{"formula": "MnCu2In", "sg": "Fm-3m", "xc": "GGA-PBE", "volume of the unit cell [Å³]": 239.2, "number of atoms in the cell": 16}
{"formula": "BaMg₂Si₂", "sg": "I4/mmm", "xc": "r²SCAN", "volume of the unit cell (Z = 2) [Å³]": 238.7}